First-principles data

1. ScZr4N in C2/c: DFT (r2SCAN) unit cell volume 482.6 Å³, number of atoms in the cell 24, volume per atom 20.11 Å³
2. t-Te: PBE+D3(BJ) unit cell volume (3 atoms) 96.17 Å³, volume per atom 32.06 Å³